We ran r²SCAN on Ti<sub>3</sub>NbGa<sub>2</sub> (P4/mmm) and found that its μ_0M_s is 0.090 T and its spin polarization at the Fermi level is 3 %. When K<sub>2</sub>(AsF<sub>6</sub>)F<sub>2</sub> (C2/m) is calculated with r²SCAN, the μ_0M_s is 0.062 T. We ran r²SCAN on Sc2ZnIn (Fm-3m) and found that its μ_0M_s is 0.022 T and its spin polarization at the Fermi level is -1 %. We ran r²SCAN on La7Pt2Ge2 (Imm2) and found that its μ_0M_s is 0.11 T and its spin polarization at the Fermi level is 8 %. When KLiNp<sub>2</sub>Br<sub>8</sub> (P-1) is calculated with r²SCAN+rVV10, the μ_0M_s is 0.23 T. When HgReF<sub>6</sub> (P-1) is calculated with r²SCAN+rVV10, the μ_0M_s is 0.095 T and the spin polarization at the Fermi level is 100 %. We ran r²SCAN+rVV10 on C<sub>10</sub>H<sub>9</sub>ClCuN<sub>2</sub>O<sub>5</sub> (C2/m) and found that its μ_0M_s is 0.042 T. When Tl<sub>4</sub>HgPu<sub>3</sub>O<sub>12</sub> (Im-3m) is calculated with r²SCAN, the μ_0M_s is 0.22 T.